First-principles data

GaBa3Sb2O9 (space group P-3m1) by r²SCAN → principal EFG component Vzz at the Ga site -0.25 ×10²¹ V/m², η of the EFG at Ga 0.00, magnitude of CQ(Ga) 1.05 MHz, highest zero-field quadrupole resonance frequency of the Ga nuclei 0.525 MHz, principal EFG component Vzz at the Sb site -0.25 ×10²¹ V/m², η of the EFG at Sb 0.00
BaFeRhAs2 (space group I-4m2) by r²SCAN → principal EFG component Vzz at the Rh site 2.48 ×10²¹ V/m², η of the EFG at Rh 0.44, principal EFG component Vzz at the As site -3.99 ×10²¹ V/m², η of the EFG at As 0.56, magnitude of CQ(As) 30.0 MHz, highest zero-field quadrupole resonance frequency of the As nuclei 15.8 MHz
AgAlBr4 (space group P-42c) by r²SCAN+rVV10 → principal EFG component Vzz at the Br site 24.8 ×10²¹ V/m², η of the EFG at Br 0.72, magnitude of CQ(Br) 185 MHz, highest zero-field quadrupole resonance frequency of the Br nuclei 100 MHz
AcScZn2Al2 (space group P-3m1) by r²SCAN → principal EFG component Vzz at the Ac site -18.8 ×10²¹ V/m², η of the EFG at Ac 0.00, principal EFG component Vzz at the Sc site -1.15 ×10²¹ V/m², η of the EFG at Sc 0.00, magnitude of CQ(Sc) 6.11 MHz, highest zero-field quadrupole resonance frequency of the Sc nuclei 1.31 MHz
Ir9CoMn2 (space group P4/mmm) by r²SCAN → principal EFG component Vzz at the Mn site -1.14 ×10²¹ V/m², η of the EFG at Mn 0.00, magnitude of CQ(Mn) 9.07 MHz, highest zero-field quadrupole resonance frequency of the Mn nuclei 2.72 MHz, principal EFG component Vzz at the Co site -1.42 ×10²¹ V/m², η of the EFG at Co 0.00
LaTiP2 (space group R-3m) by r²SCAN → principal EFG component Vzz at the La site -1.51 ×10²¹ V/m², η of the EFG at La 0.00, magnitude of CQ(La) 7.53 MHz, highest zero-field quadrupole resonance frequency of the La nuclei 1.61 MHz, principal EFG component Vzz at the Ti site -1.27 ×10²¹ V/m², η of the EFG at Ti 0.00
Ga3CrSc3Ge2 (space group P-62m) by r²SCAN → principal EFG component Vzz at the Ge site -8.15 ×10²¹ V/m², η of the EFG at Ge 0.01, magnitude of CQ(Ge) 38.6 MHz, highest zero-field quadrupole resonance frequency of the Ge nuclei 6.44 MHz
AgTlS3 (space group Pnma) by r²SCAN+rVV10 → principal EFG component Vzz at the Tl site 3.08 ×10²¹ V/m², η of the EFG at Tl 0.94, principal EFG component Vzz at the Ag site -20.2 ×10²¹ V/m², η of the EFG at Ag 0.52
Zn2IrNi (space group P4/mmm) by r²SCAN → principal EFG component Vzz at the Ni site -0.67 ×10²¹ V/m², η of the EFG at Ni 0.00, magnitude of CQ(Ni) 2.63 MHz, highest zero-field quadrupole resonance frequency of the Ni nuclei 1.31 MHz, principal EFG component Vzz at the Zn site 4.56 ×10²¹ V/m², η of the EFG at Zn 0.64
Sn2GeAsP2 (space group Fmm2) by r²SCAN → principal EFG component Vzz at the Sn site -2.91 ×10²¹ V/m², η of the EFG at Sn 0.55, principal EFG component Vzz at the Ge site -3.73 ×10²¹ V/m², η of the EFG at Ge 0.41, magnitude of CQ(Ge) 17.7 MHz, highest zero-field quadrupole resonance frequency of the Ge nuclei 2.91 MHz
InRh5Y2Ge2 (space group P4/mbm) by r²SCAN → principal EFG component Vzz at the Y site -4.94 ×10²¹ V/m², η of the EFG at Y 0.54, principal EFG component Vzz at the In site 2.21 ×10²¹ V/m², η of the EFG at In 0.00, magnitude of CQ(In) 41.3 MHz, highest zero-field quadrupole resonance frequency of the In nuclei 6.89 MHz
Zn4NiLa (space group P-6m2) by r²SCAN → principal EFG component Vzz at the La site 5.53 ×10²¹ V/m², η of the EFG at La 0.00, magnitude of CQ(La) 27.5 MHz, highest zero-field quadrupole resonance frequency of the La nuclei 5.90 MHz, principal EFG component Vzz at the Ni site -0.98 ×10²¹ V/m², η of the EFG at Ni 0.00
Na3LaMn3O15As3 (space group P6_3/m) by r²SCAN+U → principal EFG component Vzz at the As site -7.17 ×10²¹ V/m², η of the EFG at As 0.21, magnitude of CQ(As) 53.9 MHz, highest zero-field quadrupole resonance frequency of the As nuclei 27.1 MHz
C16H12N2S2 (space group P2_1/m) by r²SCAN+rVV10 → principal EFG component Vzz at the N site -10.2 ×10²¹ V/m², η of the EFG at N 0.27, magnitude of CQ(N) 5.03 MHz, highest zero-field quadrupole resonance frequency of the N nuclei 4.11 MHz, principal EFG component Vzz at the S site -22.0 ×10²¹ V/m², η of the EFG at S 0.85
TiVMoCo (space group P4mm) by r²SCAN → principal EFG component Vzz at the Co site -4.12 ×10²¹ V/m², η of the EFG at Co 0.00, magnitude of CQ(Co) 41.9 MHz, highest zero-field quadrupole resonance frequency of the Co nuclei 8.97 MHz
Nb8Ni2PdSb4 (space group I-42m) by r²SCAN → principal EFG component Vzz at the Sb site -3.88 ×10²¹ V/m², η of the EFG at Sb 0.36, magnitude of CQ(Sb) 50.9 MHz, highest zero-field quadrupole resonance frequency of the Sb nuclei 14.9 MHz
In6La2Sr (space group P6/mmm) by r²SCAN → principal EFG component Vzz at the Sr site 1.01 ×10²¹ V/m², η of the EFG at Sr 0.00, magnitude of CQ(Sr) 7.41 MHz, highest zero-field quadrupole resonance frequency of the Sr nuclei 1.24 MHz, principal EFG component Vzz at the La site -1.65 ×10²¹ V/m², η of the EFG at La 0.00
IrRh4Ca2B4 (space group Fmmm) by r²SCAN → principal EFG component Vzz at the Ca site 2.83 ×10²¹ V/m², η of the EFG at Ca 0.84, magnitude of CQ(Ca) 2.79 MHz, highest zero-field quadrupole resonance frequency of the Ca nuclei 0.553 MHz, η of the EFG at B 0.98
LaZrCu2 (space group P4/mmm) by r²SCAN → principal EFG component Vzz at the La site -19.8 ×10²¹ V/m², η of the EFG at La 0.00, magnitude of CQ(La) 98.7 MHz, highest zero-field quadrupole resonance frequency of the La nuclei 21.2 MHz, principal EFG component Vzz at the Zr site 7.65 ×10²¹ V/m², η of the EFG at Zr 0.00
BiAc2Rb3S6 (space group C2/m) by r²SCAN+rVV10 → principal EFG component Vzz at the Bi site -4.01 ×10²¹ V/m², η of the EFG at Bi 0.03, magnitude of CQ(Bi) 40.9 MHz, highest zero-field quadrupole resonance frequency of the Bi nuclei 6.82 MHz, principal EFG component Vzz at the Ac site 16.1 ×10²¹ V/m², η of the EFG at Ac 0.01
C16H14CdN4O2Se2 (space group P2_1/c) by r²SCAN+rVV10 → principal EFG component Vzz at the Cd site 4.15 ×10²¹ V/m², η of the EFG at Cd 0.86, principal EFG component Vzz at the O site -18.5 ×10²¹ V/m², η of the EFG at O 0.32, magnitude of CQ(O) 11.4 MHz, highest zero-field quadrupole resonance frequency of the O nuclei 3.37 MHz
Ag4Mg2YLa (space group R-3m) by r²SCAN → principal EFG component Vzz at the Mg site 1.15 ×10²¹ V/m², η of the EFG at Mg 0.00, magnitude of CQ(Mg) 5.55 MHz, highest zero-field quadrupole resonance frequency of the Mg nuclei 1.67 MHz
Zn2Ir2FeMnTa2 (space group P-4m2) by r²SCAN → principal EFG component Vzz at the Ta site -4.40 ×10²¹ V/m², η of the EFG at Ta 0.68, magnitude of CQ(Ta) 337 MHz, highest zero-field quadrupole resonance frequency of the Ta nuclei 68.7 MHz, principal EFG component Vzz at the Mn site 1.14 ×10²¹ V/m², η of the EFG at Mn 0.00
Ag8ZnAl2 (space group C2/m) by r²SCAN → principal EFG component Vzz at the Zn site -0.77 ×10²¹ V/m², η of the EFG at Zn 0.60, magnitude of CQ(Zn) 2.27 MHz, highest zero-field quadrupole resonance frequency of the Zn nuclei 0.643 MHz, principal EFG component Vzz at the Al site -0.60 ×10²¹ V/m², η of the EFG at Al 0.07
RuTeSe (space group P2_13) by r²SCAN → principal EFG component Vzz at the Se site 21.0 ×10²¹ V/m², η of the EFG at Se 0.00
Pd5MgYSi2 (space group P4/mmm) by r²SCAN → principal EFG component Vzz at the Si site -1.58 ×10²¹ V/m², η of the EFG at Si 0.00
cubic Laves phase SrPd2 (space group Fd-3m) by r²SCAN → principal EFG component Vzz at the Sr site 0.00 ×10²¹ V/m²
CaPd6Sn (space group P-6m2) by r²SCAN → principal EFG component Vzz at the Ca site 0.21 ×10²¹ V/m², η of the EFG at Ca 0.00, magnitude of CQ(Ca) 0.208 MHz, highest zero-field quadrupole resonance frequency of the Ca nuclei 0.045 MHz, principal EFG component Vzz at the Sn site -1.58 ×10²¹ V/m², η of the EFG at Sn 0.00
Au6La2Ge3 (space group P-62m) by r²SCAN → principal EFG component Vzz at the La site 3.62 ×10²¹ V/m², η of the EFG at La 0.00, magnitude of CQ(La) 18.1 MHz, highest zero-field quadrupole resonance frequency of the La nuclei 3.87 MHz, principal EFG component Vzz at the Ge site -1.35 ×10²¹ V/m²
Ag2GdSi2 (space group I4/mmm) by r²SCAN → principal EFG component Vzz at the Gd site 4.81 ×10²¹ V/m², η of the EFG at Gd 0.01, magnitude of CQ(Gd) 148 MHz, highest zero-field quadrupole resonance frequency of the Gd nuclei 73.9 MHz, principal EFG component Vzz at the Ag site -3.75 ×10²¹ V/m², η of the EFG at Ag 0.02
Ca2Pt2Cd (space group Immm) by r²SCAN → principal EFG component Vzz at the Ca site -2.37 ×10²¹ V/m², η of the EFG at Ca 0.72, magnitude of CQ(Ca) 2.33 MHz, highest zero-field quadrupole resonance frequency of the Ca nuclei 0.473 MHz, principal EFG component Vzz at the Cd site 19.0 ×10²¹ V/m², η of the EFG at Cd 0.64
Cr2NiTe4 (space group Fd-3m) by r²SCAN → principal EFG component Vzz at the Ni site 0.00 ×10²¹ V/m², principal EFG component Vzz at the Cr site 0.09 ×10²¹ V/m², η of the EFG at Cr 0.00, magnitude of CQ(Cr) 0.314 MHz, highest zero-field quadrupole resonance frequency of the Cr nuclei 0.157 MHz